Simulation summary

| formula | space group | system | method | result |
|---|---|---|---|---|
| beta-Si3N4 | P63/m | interstitial H, in the growth that favours it most | r²SCAN with HSE06 band edges | defect formation enthalpy with the Fermi energy at midgap 2.21 eV |
| Pd₂₁Mn₁₁ | P4/mmm, #123 | - | r²SCAN | rigidity modulus 59.7 GPa; modulus of elasticity 158 GPa; Poisson's ratio 0.33; volumetric mass density 9.92 g/cm³; bulk modulus B 152 GPa; elastic anisotropy (universal index) 1.3 |